CaBe2Ge2-type Pt2SrAs2 by the learned potential PET-MAD, at its own relaxed structure and not DFT's => volume, as a learned potential alone relaxes it 20.04 Å³ per atom, formation energy, as a learned potential alone relaxes it -0.845 eV per atom, energy above rivals, as a learned potential alone relaxes it 65 meV per atom